With HSE06, we obtain for Ni6SiO8 (Fm-3m, No. 225) a formation energy of -1.77 eV per atom.
Calculations on Sr2TmTaO6 (P2_1/c, No. 14) (at 600 K) with r²SCAN yield a third-order force as a percentage of the second-order force for classical thermal displacements of 21, a % of heat-carrying phonon scattering from 4ph processes of 18 and a percentage contribution of tunneling to thermal conductivity of 34.